Crystal	Space group	Case	Theory	Remark	Result
B2 HfCo	Pm-3m	-	OFR2	-	density 12.48 g/cm³; states at Fermi level 0.44 per eV per atom
Ta1.25V0.75O5	C2/c	random alloy	HSE06 hybrid DFT	-	computed band gap with spin-orbit coupling 3.19 eV
gallium nitride covered by Ta0.9In0.1O2.4	-	-	r²SCAN with hybrid band edges	a learned potential made the glass; this method failed a lab check: barrier for electrons	electron barrier 1.313 eV
Pt14PdMo	P4/mmm	-	r2SCAN meta-GGA	-	mean Bader charge (Mo) 1.33 e; mean Bader charge (Pd) 0.18 e; mean Bader charge (Pt) -0.11 e